{"compound": "Cd2MnSbO6", "space_group": "C2/m", "method": "r2SCAN+U shifted to the HSE06 gap", "long-wavelength refractive index": 2.12, "ε_inf": 4.48, "refractive index at a wavelength of 589 nm": 2.19, "long-wavelength birefringence": 0.170, "Δn at 589 nm": 0.207, "νd": 17}
{"compound": "TlPb2InBr6", "space_group": "R3", "method": "hybrid DFT (HSE06)", "theoretical min. direct gap [eV]": 3.49, "theoretical band gap in the presence of spin-orbit coupling [eV]": 2.27, "theoretical direct gap Eg,dir with spin-orbit coupling included [eV]": 2.47}
{"compound": "CaLaBr4", "space_group": "C2/c", "method": "r2SCAN+rVV10", "interband imaginary permittivity ε″ at 0.5 eV": 0.93, "interband imaginary permittivity ε″ at 0.75 eV": 0.69, "interband imaginary permittivity ε″ at 1 eV": 0.57, "interband imaginary permittivity ε″ at 1.25 eV": 0.63, "interband imaginary permittivity ε″ at 1.5 eV": 1.3, "interband imaginary permittivity ε″ at 2 eV": 2.7}
{"compound": "Ra2LuReO6", "space_group": "Fm-3m", "method": "DFT (r2SCAN)", "Lu 5d orbital occupancy per atom": 1.4, "band center ε_5d − EF of occupied Lu states [eV]": -4.88, "Lu 4f orbital occupancy per atom": 14, "band center ε_4f − EF of occupied Lu states [eV]": -3.94, "Re 5d orbital occupancy per atom": 4.4, "band center ε_5d − EF of occupied Re states [eV]": -4.71}
{"compound": "cubic Sc2O3", "space_group": "Ia-3", "system": "Mg on Sc's site next to N on O's site", "method": "hybrid DFT (HSE06)", "Eb for Mg_Sc′ + N_O^{••••} -> (Mg_Sc–N_O)^{•••} (isolated defects minus complex) [eV]": 1.62, "Eb for Mg_Sc′ + N_O^{•••} -> (Mg_Sc–N_O)^{••} (isolated defects minus complex) [eV]": 1.84, "Eb for Mg_Sc′ + N_O^{••} -> (Mg_Sc–N_O)^{•} (isolated defects minus complex) [eV]": 0.82, "Eb for Mg_Sc′ + N_O^{•} -> (Mg_Sc–N_O)^{×} (isolated defects minus complex) [eV]": 0.48, "Eb for Mg_Sc′ + N_O^{×} -> (Mg_Sc–N_O)′ (isolated defects minus complex) [eV]": 0.08, "Eb for Mg_Sc′ + N_O′ -> (Mg_Sc–N_O)′′ (isolated defects minus complex) [eV]": -0.57}
{"compound": "C12H21N2NaS", "space_group": "P-1", "system": "holes", "method": "HSE06 + SOC", "remark": "The holes are so heavy that they may hop rather than move in bands, which the calculation assumes", "S (600 K, doping 1e+18 cm⁻³) [μV K⁻¹]": 704, "S (600 K, doping 1e+19 cm⁻³) [μV K⁻¹]": 505, "S (600 K, doping 1e+20 cm⁻³) [μV K⁻¹]": 305, "S (600 K, doping 1e+21 cm⁻³) [μV K⁻¹]": 90}
{"compound": "BaMg3TiN4", "space_group": "Cm", "system": "magnesium vacancy (V_Mg), site 2a at 0.37 0 0.19, in the growth that favours it most", "method": "r2SCAN with HSE06 band edges", "remark": "further charges may be stable", "defect formation energy at mid-gap [eV]": 3.44}
{"compound": "V3Mo2Ru", "space_group": "P4/mmm", "method": "PET-OMAD-S (machine-learned potential)", "atomic volume [Å³ per atom]": 13.7}
{"compound": "SrLaIn6", "space_group": "P4/mmm", "method": "DFT (r2SCAN)", "In 5p orbital occupancy per atom": 1.9, "band center ε_5p − EF of occupied In states [eV]": -2.39}
{"compound": "CuPd(110) on AlF3(10−10) (rhombohedral trifluoride structure)", "method": "r2SCAN+rVV10", "remark": "this method failed a lab check: a work of adhesion's change between two substrates", "ideal work of separation [J/m2]": 0.25, "W_adh (upper limit 2 × metal surface energy) [J/m2]": 0.25, "contact angle θ [degrees]": 151}
{"compound": "Ba3Al2Bi4", "space_group": "C2/c", "method": "r2SCAN+rVV10", "G [GPa]": 11.4, "tensile modulus [GPa]": 30.4, "negative ratio of transverse to axial strain": 0.33, "density [g/cm³]": 6.36, "hydrostatic bulk modulus [GPa]": 29.8, "Ranganathan–Ostoja-Starzewski anisotropy index": 3.6}
{"compound": "Li5Bi2Fe3O10", "space_group": "P1", "method": "r2SCAN+U", "density [g/cm³]": 5.84, "decomposition energy (negative if stable) [meV per atom]": 185}
{"compound": "Rb3Os2Br9", "space_group": "P63/mmc", "method": "r2SCAN+rVV10", "in-plane (ab) hole effective mass [m_e]": 4.7, "mh* along c [m_e]": 2.8}
{"compound": "Sr2Pt5Si4", "space_group": "Fmmm", "method": "DFT (r2SCAN)", "atomic volume [Å³ per atom]": 19.0}
{"compound": "ScIn5", "space_group": "Cmmm", "method": "DFT (r2SCAN)", "mean Sc Bader volume [Å3]": 13.6, "mean In Bader volume [Å3]": 26.0}
{"compound": "BaAuPb3", "space_group": "I4mm", "method": "DFT (LDA)", "formation enthalpy [eV per atom]": -0.41}